{"formula": "ZrCr2", "sg": "Cmcm, orthorhombic", "xc": "DFT (r2SCAN)", "ε_2 at 3 eV excluding the intraband (Drude) term": 16, "ε_2 at 5 eV excluding the intraband (Drude) term": 10}
{"formula": "PdCuZnAl", "sg": "P4mm, tetragonal", "xc": "DFT (r2SCAN)", "second-order elastic constant C11 [GPa]": 170, "second-order elastic constant C12 [GPa]": 137, "second-order elastic constant C13 [GPa]": 136, "second-order elastic constant C33 [GPa]": 176, "second-order elastic constant C44 [GPa]": 93.4, "second-order elastic constant C66 [GPa]": 95.7}
{"formula": "SrCa2GaO", "sg": "P4/mmm, tetragonal", "xc": "DFT (r2SCAN)", "number of electrons in occupied 4s states per Ga atom": 1.6, "occupied Ga 4s band center relative to the Fermi level [eV]": -5.52, "number of electrons in occupied 4p states per Ga atom": 3.5, "occupied Ga 4p band center relative to the Fermi level [eV]": -0.83, "number of electrons in occupied 2p states per O atom": 5.4, "occupied O 2p band center relative to the Fermi level [eV]": -4.54}
{"formula": "SrCa2LaRh", "sg": "P4/mmm, tetragonal", "xc": "DFT (r2SCAN)", "E_f [eV/atom]": -0.3}
{"formula": "Mg2SnSiP4(001)", "sg": "I-4, tetragonal", "case": "outermost layer half a layer of P, subsurface MgSi, from the bulk band edges", "xc": "hybrid DFT (HSE06)", "surface ionisation energy [eV]": 6.2}
{"formula": "Al3P2As", "sg": "P63mc, hexagonal", "xc": "DFT (r2SCAN)", "lowest optical phonon frequency at Γ (imaginary shown as negative) [cm-1]": 52.34, "direction-averaged lattice contribution to the thermal conductivity at 300 K [W/(m·K)]": 55.44, "lattice contribution to the thermal conductivity normal to the c axis at 300 K [W/(m·K)]": 66.15, "lattice thermal conductivity parallel to c (300 K) [W/(m·K)]": 34.01, "isotropic average of the lattice thermal conductivity tensor at 300 K in the absence of isotopic disorder [W/(m·K)]": 55.44}
{"formula": "Ba6Rh2Cu", "sg": "C2/m", "xc": "r2SCAN+rVV10", "layer exfoliation energy [meV Å⁻²]": 29.9, "per-atom exfoliation energy [meV per atom]": 176, "N(E_F) of the monolayer [per eV per atom]": 0.55, "work function of the layer [eV]": 2.18, "vertical distance between the top and bottom atoms of a layer [angstrom]": 3.38}
{"formula": "C6H9NO7S", "sg": "P-1, triclinic", "xc": "r2SCAN+rVV10 shifted to the HSE06 gap", "direct absorption edge (α = 1 μm⁻¹) [eV]": 4.24, "computed absorption edge offset above E_g [eV]": 0.01, "direct absorption edge (α = 10 μm⁻¹) [eV]": 4.28, "α_direct at λ = 589 nm [per μm]": 0.00, "ideal PCE at 0.5 μm absorber thickness (direct transitions only) [%]": 0.0}
{"formula": "La2Mo2C3", "sg": "P21/c, monoclinic", "xc": "DFT (r2SCAN)", "plasma energy [eV]": 2.00, "root mean square (RMS) electron velocity on the Fermi surface [×10⁵ m/s]": 2.46, "ρλ [×10⁻¹⁶ Ω m²]": 32.2, "plasma frequency along the direction where it is lowest [eV]": 1.70, "maximum plasma energy ħω_p [eV]": 2.44, "electrical resistivity times electron mean free path (ρ·λ) for transport along the best axis [×10⁻¹⁶ Ω m²]": 23.0}
{"formula": "BPBr6", "sg": "Pnma, orthorhombic", "xc": "r2SCAN+rVV10", "hole effective mass along the a axis [mₑ]": 3.3, "hole effective mass along the b axis [mₑ]": 16, "m_h* (∥ c) [mₑ]": 20}
{"formula": "La2ZnRhO6", "sg": "P21/c", "case": "(11-3) surface", "xc": "DFT (r2SCAN)", "WF [eV]": 4.9}
{"formula": "SrYGa2", "sg": "P4/mmm, tetragonal", "xc": "DFT (r2SCAN)", "second-order elastic constant C11 [GPa]": 64.9, "second-order elastic constant C12 [GPa]": 43.8, "second-order elastic constant C13 [GPa]": 31.3, "second-order elastic constant C33 [GPa]": 81.4, "second-order elastic constant C44 [GPa]": 33.8, "second-order elastic constant C66 [GPa]": 46.7}
{"formula": "CaIn2SnCl6", "sg": "R3", "xc": "r2SCAN+rVV10", "ΔE_hull [meV per atom]": 73, "cohesive energy [eV/atom]": 3.44, "mass density [g/cm3]": 3.39, "formation energy E_f calculated with spin–orbit coupling (SOC) [eV/atom]": -1.553}
{"formula": "Cu2InGaS4", "sg": "I-42m, tetragonal", "xc": "DFT (r2SCAN)", "EFG tensor eigenvalue V_zz for S [×10²¹ V/m²]": -7.13, "η of the EFG at S": 0.74, "S quadrupolar coupling magnitude [MHz]": 12.0, "highest S NQR frequency [MHz]": 6.51}
{"formula": "Sr2Pt2Ga", "sg": "Immm, orthorhombic", "xc": "DFT (r2SCAN)", "atomic volume [Å³/atom]": 24}
{"formula": "tuite (Ca3(PO4)2)", "case": "substitutional N on the O site (NO), site 18h at 0.16 0.84 0.57", "xc": "r2SCAN with HSE06 band edges", "remark": "further charges may be stable", "zero-phonon line (ZPL) for electron capture at q = 0 [eV]": 4.88, "Franck-Condon shift d_FC for capture of an electron by a center of charge 0 [eV]": 1.68, "mean energy of the phonons coupled to electron capture by a center of charge 0 [meV]": 73, "lower limit of the Huang-Rhys parameter for electron capture at q = 0": 23.0, "PL band maximum ħω_max for radiative capture of a CBM electron in charge state 0 [eV]": 3.21}
{"formula": "sodium β-alumina (NaAl11O17)", "xc": "r2SCANh", "computed band gap E_g [eV]": 6.4, "experimental value": "band gap = 6.0 eV (β-alumina)"}
{"formula": "TlSbTeO6", "sg": "P312, trigonal", "xc": "DFT-PBEsol", "directionally averaged hole effective mass (harmonic mean) [mₑ]": 0.775, "Voigt–Reuss–Hill shear modulus [GPa]": 25.11, "modulus of elasticity (Hill average) [GPa]": 65.76, "C11 [GPa]": 167.7, "C12 [GPa]": 85.36}
{"formula": "ordered In0.2Ga0.8P", "sg": "Imm2, orthorhombic", "xc": "GAM", "m_e* [mₑ]": 0.12}
{"formula": "Rb2TeBr4I2", "sg": "I4/m, tetragonal", "xc": "DFT (LDA)", "E_f [eV/atom]": -1.3}
{"formula": "Ta3W4Mo", "sg": "P4/mmm", "xc": "DFT (r2SCAN)", "bulk elastic modulus [GPa]": 270}
{"formula": "InSn3", "sg": "I4/mmm, tetragonal", "xc": "DFT (r2SCAN)", "E_f [eV/atom]": 0.2}
{"formula": "AgGaSiSe4", "sg": "I-4, tetragonal", "case": "Si vacancy (VSi), in the growth that favours it most", "xc": "r2SCAN+rVV10 with HSE06 band edges", "remark": "further charges may be stable", "energy of formation for net charge -3 with the electron chemical potential at the VBM [eV]": 7.12, "energy of formation for net charge -4 with the electron chemical potential at the VBM [eV]": 9.57}
{"formula": "B2O3–Al2O3–GeO2–SiO2 glass (45.5 mol% B2O3, 19.8 mol% Al2O3, 19.8 mol% GeO2, 14.9 mol% SiO2)", "xc": "r2SCAN+rVV10", "remark": "a learned potential made the glass; the cells have voids", "longitudinal sound velocity [km/s]": 4.71, "transverse sound velocity [km/s]": 2.70}
{"formula": "SrHf2N3", "sg": "P-3m1, trigonal", "xc": "DFT (r2SCAN)", "modulus of rigidity [GPa]": 142, "tensile modulus [GPa]": 343}
{"formula": "O60La40 glass", "case": "substitutional Hf on the La site (HfLa)", "xc": "hybrid DFT (HSE06)", "remark": "this method failed its lab check; a learned potential made the glass; the carrier often lies away from the defect", "standard deviation of the thermodynamic transition level ε(+1/0) with respect to the VBM, over sites [eV]": 0.38, "standard deviation of the thermodynamic transition level ε(0/-1) with respect to the VBM, over sites [eV]": 0.37, "standard deviation of the thermodynamic transition level ε(+1/-1) with respect to the VBM, over sites [eV]": 0.25}
{"formula": "PdCu3Au", "sg": "Cm, monoclinic", "case": "at 12 GPa", "xc": "DFT (r2SCAN)", "atomic volume [Å³/atom]": 13}
{"formula": "ordered SnSe0.75S0.25", "sg": "Pmn21, orthorhombic", "xc": "r2SCAN+rVV10", "d_NN(Sn–S) [angstrom]": 2.65, "d_NN(Sn–Se) [angstrom]": 2.81}
{"formula": "1T-ZrSe2", "sg": "P-3m1, trigonal", "xc": "optB88-vdW", "atomic volume [Å³/atom]": 26}
{"formula": "TiAu2", "sg": "I4/mmm, tetragonal", "xc": "DFT (r2SCAN)", "lowest E_f (antisite pair) [eV]": 2.23}
{"formula": "ZrPtSe3Te", "sg": "Cm, monoclinic", "xc": "r2SCAN+D3(BJ)", "minimum distance from Se to its nearest neighbors [angstrom]": 2.531, "longest Se bond length in the first coordination shell [angstrom]": 2.792}
{"formula": "NaMgInBr6", "sg": "P-31c, trigonal", "xc": "r2SCAN+rVV10", "m_e* (∥ ab) [mₑ]": 0.56, "m_e* along c [mₑ]": 0.74}